Calculated properties

When NaAlPb<sub>2</sub>O<sub>6</sub> (space group R3) is calculated with DFT (r2SCAN), the conventional cell volume (hexagonal axes) is 365.7 Å³, the number of atoms in the cell is 30 and the volume per atom is 12.19 Å³. We ran DFT (PBEsol) on Na<sub>2</sub>AgCuSe<sub>2</sub> (space group P-6m2) and found that its conventional cell volume (6 atoms) is 126.5 Å³ and its volume per atom is 21.09 Å³.